First-principles data

B5PAs3Sb in R3m / PBEsol / unit cell volume (hexagonal axes, Z = 3) 419.3 Å³
CuTiP2 in P4/nmm / PBEsol / volume of the conventional unit cell (Z = 2) 105.4 Å³